First-principles data

According to r2SCAN+U, KSrCrF6 (R3) (remark: the magnetic order is undecided) has a magnetic moment of 3.00 μB/formula unit.